Within r2SCAN+rVV10, tetragonal calcium yttrium selenide (Ca4YSe5) [I4/mmm] is found to have a visible light transmission (VLT) through a 10 nm film of 93 %, a width of the photon-energy range with hyperbolic dispersion of 0.43 eV and a mean imaginary part of the interband dielectric function from 800 to 2500 nm of 4.1. Sc2TaN3 [Pnma] was studied in DFT-r2SCAN, where its visible light transmission (VLT) through a 10 nm film equals 76 %, its width of the photon-energy range with hyperbolic dispersion equals 0.00 eV and its mean imaginary part of the interband dielectric function from 800 to 2500 nm equals 20. monoclinic yttrium scandium sulfide (Y3Sc2S7) [Cm] was studied in DFT-r2SCAN, where its visible light transmission (VLT) through a 10 nm film equals 87 %, its width of the photon-energy range with hyperbolic dispersion equals 0.65 eV and its mean imaginary part of the interband dielectric function from 800 to 2500 nm equals 3.2. rhombohedral hafnium titanium nitride (Hf3TiN4) [R-3m] was studied in DFT-r2SCAN, where its visible light transmission (VLT) through a 10 nm film equals 61 %, its width of the photon-energy range with hyperbolic dispersion equals 0.00 eV and its mean imaginary part of the interband dielectric function from 800 to 2500 nm equals 20. Within r2SCAN+rVV10, orthorhombic Na2TeCl5 [Cmcm] is found to have a visible light transmission (VLT) through a 10 nm film of 98 %, a width of the photon-energy range with hyperbolic dispersion of 2.43 eV and a mean imaginary part of the interband dielectric function from 800 to 2500 nm of 0.03. BaIrO3 [P63/mmc] was studied in DFT-r2SCAN, where its visible light transmission (VLT) through a 10 nm film equals 95 %, its width of the photon-energy range with hyperbolic dispersion equals 1.15 eV and its mean imaginary part of the interband dielectric function from 800 to 2500 nm equals 0.14. orthorhombic calcium scandium oxide (Ca2ScO3) [Immm] was studied in DFT-r2SCAN, where its visible light transmission (VLT) through a 10 nm film equals 90 %, its width of the photon-energy range with hyperbolic dispersion equals 0.00 eV and its mean imaginary part of the interband dielectric function from 800 to 2500 nm equals 1.7. Within DFT-r2SCAN, monoclinic Sc6AsS5 [C2/m] is found to have a visible light transmission (VLT) through a 10 nm film of 81 %, a width of the photon-energy range with hyperbolic dispersion of 0.00 eV and a mean imaginary part of the interband dielectric function from 800 to 2500 nm of 3.3. Within DFT-r2SCAN, monoclinic magnesium zirconium tantalum nitride (Mg2Zr3TaN6) [C2/m] is found to have a visible light transmission (VLT) through a 10 nm film of 72 %, a width of the photon-energy range with hyperbolic dispersion of 0.00 eV and a mean imaginary part of the interband dielectric function from 800 to 2500 nm of 7.7. Within DFT-r2SCAN, hexagonal intermetallic Y3Mg3AuZn2 [P-62m] is found to have a visible light transmission (VLT) through a 10 nm film of 30 %, a width of the photon-energy range with hyperbolic dispersion of 0.00 eV and a mean imaginary part of the interband dielectric function from 800 to 2500 nm of 34. tetragonal Y4AsS3 [I4/mmm] was studied in DFT-r2SCAN, where its visible light transmission (VLT) through a 10 nm film equals 87 %, its width of the photon-energy range with hyperbolic dispersion equals 0.00 eV and its mean imaginary part of the interband dielectric function from 800 to 2500 nm equals 2.8. tetragonal SnBaSe2F [P4/nmm] was studied in r2SCAN+rVV10, where its visible light transmission (VLT) through a 10 nm film equals 51 %, its width of the photon-energy range with hyperbolic dispersion equals 0.63 eV and its mean imaginary part of the interband dielectric function from 800 to 2500 nm equals 3.1. hexagonal lanthanum sulfide (La3S5) [P63/mcm] was studied in DFT-r2SCAN, where its visible light transmission (VLT) through a 10 nm film equals 84 %, its width of the photon-energy range with hyperbolic dispersion equals 1.39 eV and its mean imaginary part of the interband dielectric function from 800 to 2500 nm equals 0.05. rhombohedral TaSeS [R3m] was studied in r2SCAN+rVV10, where its visible light transmission (VLT) through a 10 nm film equals 57 %, its width of the photon-energy range with hyperbolic dispersion equals 0.41 eV and its mean imaginary part of the interband dielectric function from 800 to 2500 nm equals 1.7. hexagonal intermetallic BaPdBi [P63/mmc] was studied in r2SCAN+rVV10, where its visible light transmission (VLT) through a 10 nm film equals 48 %, its width of the photon-energy range with hyperbolic dispersion equals 0.36 eV and its mean imaginary part of the interband dielectric function from 800 to 2500 nm equals 11. Within DFT-r2SCAN, orthorhombic titanium niobium nitride (Ti2NbN3) [Immm] is found to have a visible light transmission (VLT) through a 10 nm film of 53 %, a width of the photon-energy range with hyperbolic dispersion of 0.00 eV and a mean imaginary part of the interband dielectric function from 800 to 2500 nm of 36.